Computed values

According to the RPA on formation and cohesion (on r2SCAN's orbitals), Ti3TaC4 [Pm-3m] has a cohesive energy by the RPA of 7.20 eV per atom. As measured, NiAl (Pm-3m) has a formation enthalpy of -120 kJ/mol (B2). At the the RPA on formation and cohesion (on r2SCAN's orbitals) level, B2 NiAl [Pm-3m] shows a cohesive energy by the RPA of 4.34 eV per atom and a formation energy by the RPA of -0.60 eV per atom.